| Formula | Symmetry | Functional | Remark | Result |
|---|---|---|---|---|
| Sr2ZnSb2 | Pmma | r²SCAN+rVV10 | - | cell volume V (Z = 2) 315.6 Å³ |
| K2PbSn2Se4 | C2/m | mBEEF | - | conventional cell volume (Z = 2) 571.7 Å³; volume per atom 31.76 Å³ |
| VTaO4 | I-4m2 | MACE-MPA-0 (machine-learned potential) | - | conventional cell volume (12 atoms) 154.5 Å³ |
| In3TiSe3S2 | Pm | r²SCAN+rVV10 | - | unit cell volume 427.0 Å³; number of formula units Z 2; volume per atom 23.72 Å³ |
| TaFeIrNi | Pmmm | PET-OMat-S (machine-learned potential) | - | unit-cell volume (Z = 1) 53.86 Å³ |
| NiV3O8 | P1 | r²SCAN+U | - | cell volume V (12 atoms) 136.9 Å³ |
| Mo2WSe3Te3 | Cm | r²SCAN+D3(BJ) | - | unit-cell volume 410.7 Å³; number of atoms in the cell 18 |
| CaSnBr4 | Pmc21 | r²SCAN+rVV10 | - | conventional cell volume 343.4 Å³; number of formula units Z 2; volume per atom 28.62 Å³ |
| YRu2B2C | I4/mmm | r2SCAN | - | conventional cell volume (Z = 2) 148.0 Å³; volume per atom 12.33 Å³ |
| In5PNSb3 | R3m | PET-MAD-S 1.6 (machine-learned potential) | - | unit cell volume (hexagonal axes) 864.0 Å³; number of formula units Z 3 |
| BeTa2Se2 | P-3m1 | optB86b-vdW | - | conventional cell volume (5 atoms) 92.35 Å³; volume per atom 18.47 Å³ |
| CuCd2V2O8 | P-1 | r²SCAN+U | - | volume of the unit cell (13 atoms) 170.0 Å³ |
| B2NP | R3m | LDA | - | cell volume V (hexagonal axes) 102.7 Å³; number of atoms in the cell 12; volume per atom 8.557 Å³ |
| TlBiSBr2 | P21/m | rev-vdW-DF2 | - | conventional cell volume (10 atoms) 321.5 Å³ |
| CrBO3 | R-3c | r²SCANh | - | volume of the unit cell (hexagonal axes) 257.7 Å³; number of atoms in the cell 30 |
| VCrB3 | Cmcm | r2SCAN | - | cell volume 160.6 Å³; number of atoms in the cell 20 |
| fluorite magnesium difluoride | - | PW91 | - | cell volume V (Z = 4) 123.2 Å³ |
| Zr3TiVN5 | Imm2 | PBEsol | not the ground state | unit cell volume (Z = 2) 215.5 Å³ |
| Mg2GaAl3O8 | R-3m | PBE+D3(BJ) | - | unit cell volume (hexagonal axes) 416.5 Å³; number of atoms in the cell 42 |
| NaAgHgGeSSe3 | P1 | r2SCAN | - | volume of the unit cell 212.2 Å³; number of atoms in the cell 8 |
| L12 Cu3Pd | Pm-3m | PBEsol | - | cell volume (4 atoms) 49.22 Å³; volume per atom 12.30 Å³ |
| indium(III) formate | P63 | r²SCAN+rVV10 | - | unit cell volume 914.2 Å³; number of formula units Z 6; volume per atom 11.72 Å³ |
| Hg2Zn4TeSSe4 | C2 | r2SCAN | - | unit cell volume (Z = 2) 603.9 Å³ |
| ordered SrS0.25Se0.75 | Cmmm | PBEsol | - | cell volume V 463.0 Å³; number of atoms in the cell 16 |